YNbB3 [P21/m]; r2SCAN meta-GGA; energy above hull: 7 meV/atom; cohesive energy: 6.57 eV/atom; states at Fermi level: 0.24 per eV per atom; unenhanced Sommerfeld coefficient: 2.80 mJ/(mol K²); density: 5.83 g/cm³
Cu3Ta8S24 [Pm]; r2SCAN meta-GGA; energy above hull: 20 meV/atom; cohesive energy: 5.09 eV/atom; states at Fermi level: 0.14 per eV per atom; unenhanced Sommerfeld coefficient: 11.9 mJ/(mol K²); density: 5.59 g/cm³; formation energy with spin-orbit coupling: -0.910 eV/atom
Cd2ZnTe3 [Cc, monoclinic]; r2SCAN+rVV10; isochoric heat capacity (50 K): 73.8 J/(mol K); isochoric heat capacity (100 K): 118.8 J/(mol K); isochoric heat capacity (200 K): 140.4 J/(mol K); isochoric heat capacity (298 K): 145.2 J/(mol K); isochoric heat capacity (600 K): 148.8 J/(mol K); isochoric heat capacity (1000 K): 149.4 J/(mol K)
Sm2SiO4Te [Pbcm, orthorhombic]; r2SCAN meta-GGA; isochoric heat capacity (50 K): 37.6 J/(mol K); isochoric heat capacity (100 K): 80.0 J/(mol K); isochoric heat capacity (200 K): 128.0 J/(mol K); isochoric heat capacity (298 K): 152.8 J/(mol K); isochoric heat capacity (600 K): 183.2 J/(mol K); isochoric heat capacity (1000 K): 192.8 J/(mol K)
Ba3ZrO5 [C2, monoclinic]; PET-MAD, harmonic, on a structure that the potential relaxed and DFT didn't; ratio of the lowest phonon gap's upper edge to its lower (1 if there is no gap) by a learned potential: 1.03; zero-point energy by a learned potential: 43.9 meV per atom; vibrational entropy at 298 K by a learned potential: 262.8 J/(mol K)
hexagonal RhB; DFT (PBEsol); lowest optical phonon at the zone centre (negative if imaginary): 217.0 cm⁻¹; mean linear thermal expansion coefficient at 300 K: 7.110 10⁻⁶/K; mean Grüneisen parameter at 300 K: 1.946; heat capacity at constant pressure at 300 K: 39.90 J/(mol K); entropy at 298.15 K: 39.14 J/(mol K)
Au10In3 with 6/20 substitution of Au atoms by Pd; r2SCAN meta-GGA; volume change on forming from the elements: -7.81 %; heat of formation: -0.2830 eV/atom; energy above competing phases: -0.0131 eV/atom
TiVN [P4/nmm, tetragonal]; PBEsol+DMFT; electronic heat capacity coefficient γ: 4.632 mJ/(mol K²)
1T-PdSe2 [P-3m1, trigonal], started as C2/m; PBEsol+DMFT; electronic heat capacity coefficient γ: 2.973 mJ/(mol K²)
LaCrAl4 [Pmma, orthorhombic]; r2SCAN meta-GGA; energy above hull: 95 meV/atom; cohesive energy: 3.93 eV/atom; states at Fermi level: 0.28 per eV per atom; unenhanced Sommerfeld coefficient: 3.96 mJ/(mol K²); density: 4.26 g/cm³
Pd6AgZn2 [Fmmm, orthorhombic]; r2SCAN meta-GGA; energy above hull: 39 meV/atom; cohesive energy: 3.68 eV/atom; states at Fermi level: 0.42 per eV per atom; unenhanced Sommerfeld coefficient: 9.00 mJ/(mol K²); density: 10.96 g/cm³
FePd2Au [R3m, rhombohedral]; r2SCAN meta-GGA; energy above hull: 70 meV/atom; cohesive energy: 4.16 eV/atom; states at Fermi level: 0.59 per eV per atom; unenhanced Sommerfeld coefficient: 5.52 mJ/(mol K²); density: 12.81 g/cm³; formation energy with spin-orbit coupling: -0.092 eV/atom